Simulation summary

At the r2SCAN+rVV10 level, Sb2SiTe5 (space group P-1) shows a computed direct band gap of 0.53 eV.

According to DFT-r2SCAN, the Mn<sub>Sc</sub> defect in NiAs-type ScTe (1 in 18) has an electronic DOS in a window of about ±0.4 eV centered on the Fermi energy of 0.694 states/eV per atom, a spin polarization P close to the Fermi level of -4.26 % and a maximum local spin moment of 4.090 μ_B.

According to r2SCAN+rVV10, amorphous In–As–Se (18 at.% In, 20 at.% As and 62 at.% Se) (remark: a learned potential made the glass; this method failed its lab check; its conductivities tend to be low) has a thermal conductivity (Allen-Feldman, 300 K) of 0.174 W/(m K) and a D<sub>th</sub> at 300 K of 0.125 mm²/s.

According to r2SCAN+rVV10, Ag<sub>2</sub>F<sub>7</sub>Sn (space group C2/c) has a mean atomic volume of 17 Å³ per atom.

According to DFT-PBEsol, BiBrCl<sub>5</sub>HgRb (space group P1) has an incompressibility of 11 GPa.

According to DFT-r2SCAN, Pd<sub>4</sub>Sb<sub>4</sub>Ti<sub>3</sub> (space group I-42m) (remark: signs depend on the cell's orientation) has a nonlinear optical coefficient d<sub>14</sub> of -50.9 pm/V.

At the r2SCAN+U+rVV10 level, monoclinic Cl<sub>3</sub>Cr shows a zz component of the Cr electric-field-gradient tensor in its principal axis system of 0.27 ×10²¹ V/m², a η of the EFG at Cr of 0.04, an absolute value of the nuclear quadrupole coupling constant of chromium of 0.988 MHz and a Cr NQR frequency ν<sub>NQR</sub> (highest line) of 0.494 MHz.

At the r2SCAN+U level, Ba2AmMoO6 (space group C2/m) shows an absolute value of the nuclear quadrupole coupling constant of molybdenum of 2.57 MHz and a Mo NQR frequency ν<sub>NQR</sub> (highest line) of 0.755 MHz.

According to DFT-r2SCAN, Al<sub>2</sub>Sr<sub>2</sub>Zn (space group C2/m) has a DOS(E<sub>F</sub>) of 0.58 per eV per atom.

At the r2SCAN+U level, NaCu6ScO8 (space group Pm-3) shows an incompressibility of 170 GPa.

At the r2SCAN+rVV10 level, Ho<sub>2</sub>NdRb<sub>3</sub>Te<sub>6</sub> (space group C2/m) shows a ΔE(VB1–VB2) of 0.00 eV.

According to DFT-r2SCAN, rhombohedral CuS<sub>4</sub>Ti<sub>2</sub> (0001) (outermost layer half a layer of Ti, subsurface Cu and 4 S) has a workfunction of 4.0 eV.

At the DFT-r2SCAN level, CuZn<sub>2</sub>Zr (space group F-43m) shows a lightness in the CIE L*a*b* color space of 74, a CIELAB a* of 6, a yellowness (b*) of 5 and a C* of 8.

According to r2SCAN+U, BiCoO<sub>6</sub>Rh (space group P312) has a Rh 4d orbital occupancy per atom of 6.8, an occupied Rh 4d band center relative to the Fermi level of -3.95 eV, an O 2p orbital occupancy per atom of 4.8 and an occupied O 2p band center relative to the Fermi level of -3.74 eV.

According to DFT-r2SCAN, Ag<sub>2</sub>CaSrZn<sub>2</sub> (space group P-3m1) has an ε<sub>2</sub>^inter(3 eV) of 3.7 and an ε<sub>2</sub>^inter(5 eV) of 2.8.

At the DFT-r2SCAN level, O<sub>3</sub>W (space group P2<sub>1</sub>2<sub>1</sub>2<sub>1</sub>) (at 600 K) shows a lattice thermal conductivity along the a axis of 4.3 W/(m K), a lattice contribution to the b-axis thermal conductivity of 5.3 W/(m K) and a κ<sub>L</sub> along c of 3.0 W/(m K).

At the r2SCAN+rVV10 level, LiPaSe<sub>4</sub>Tl<sub>2</sub> (space group P2/m) shows a Se 4p orbital occupancy per atom of 4.5 and an occupied Se 4p band center relative to the valence band maximum of -2.10 eV.

According to r2SCAN+rVV10 shifted to the HSE06 gap, C<sub>4</sub>H<sub>17</sub>N<sub>2</sub>O<sub>12</sub>P<sub>3</sub>Zn<sub>2</sub> (space group Pc) has a 589 nm refractive index for polarization 8° off the c-axis of 1.57, a real part of the refractive index for E ∥ b at 589 nm of 1.58 and a n(589 nm) nearly ⊥ bc of 1.60.

At the DFT-r2SCAN level, NSb<sub>2</sub>Zr<sub>6</sub> (space group C2/m) shows an unscreened free-carrier plasma energy ħω_p of 2.84 eV, a lowest of the three principal unscreened plasma energies of 1.97 eV, a lowest plasmon energy ħω_pl of 17.27 eV, a solar absorptance of an opaque sample of 46 %, a luminous transmittance T<sub>lum</sub> for a 10 nm thin film of 24 % and a width of the hyperbolic region of 0.00 eV.

At the r2SCAN+U+rVV10 level, O<sub>5</sub>TaV (space group Pnma) shows an incompressibility of 58 GPa.

At the DFT-r2SCAN level, V3Ru3Ga2 (space group R3m) shows a lattice parameter a of 4.227 angstrom, a unit-cell parameter c of 20.73 angstrom, a theoretical density of 9.249 g/cm³ and an average nearest-neighbor distance ⟨d<sub>NN</sub>⟩ of 2.564 angstrom.

At the DFT-HSE06 level, As on Si's site next to a vacancy of Si in alpha-quartz SiO2 (space group P3221) (remark: As_Si–v_Si(-3) may not be converged; As_Si–v_Si(-5) can rearrange into a lower defect; the host may rearrange around As_Si–v_Si(-5); As_Si–v_Si(-5) may not be converged) shows a (3-/5-) charge transition level above the VBM of 6.91 eV and a (3-/5-) charge transition level below the CBM of 0.88 eV.

At the r2SCAN+U+rVV10 level, Cl<sub>3</sub>CsNi (space group P6<sub>3</sub>/mmc) shows a mean on-site interatomic force constant (IFC) for Cs of 28 N/m, a mean on-site interatomic force constant (IFC) for Ni of 118 N/m and a mean on-site interatomic force constant (IFC) for Cl of 70 N/m.

According to DFT-r2SCAN, Hf<sub>4</sub>InTi (space group C2/m) has an In 5p orbital occupancy per atom of 2.5 and an occupied In 5p band center relative to the Fermi level of -2.68 eV.